Simulation summary

Task: estimate the PET-OMat-S (machine-learned potential) result for monoclinic Au₂ZnSnSTe₃ (Cm) (remark: without LO-TO splitting).
Answer: ω_max(Γ) 245 cm^-1

Task: estimate the PET-OMat-S (machine-learned potential) result for orthorhombic CaFeN₃ (calcium iron nitride) (Cmcm) (remark: without LO-TO splitting).
Answer: ω_max(Γ) 1525 cm^-1

Q: What does r²SCAN+U give for tetragonal InSnMoO₆ (indium tin molybdenum oxide) (P4₂nm) (remark: without LO-TO splitting)?
A: The ω_max(Γ) is 789 cm^-1.

Q: What does PBEsol give for LaIrAl3 (I4mm) (on the lattice of LaIrGa3) (remark: without LO-TO splitting)?
A: The ω_max(Γ) is 368 cm^-1.